Computed values

compound  symmetry  method  magnetic moment [μB/formula unit]
Li2 Sn1 Zn1  No. 216  PBE  0.00
Ga1 In1 O2  No. 166  r2SCANh  0.00